When PdPtGe2 (#31) is calculated with optB88-vdW, the conventional cell volume is 137.2 Å³ and the number of formula units Z is 2.

When Fe2TeSe3 (#6) is calculated with r²SCAN, the conventional cell volume is 106.0 Å³, the number of formula units Z is 1 and the volume per atom is 17.67 Å³.

When Sn4Ga2In2Sr5Ba (#5) is calculated with GGA-PBEsol, the conventional cell volume is 900.5 Å³ and the number of formula units Z is 2.

When Pd4NaP2 (#65) is calculated with r²SCAN, the conventional cell volume is 219.7 Å³, the number of formula units Z is 2 and the volume per atom is 15.69 Å³.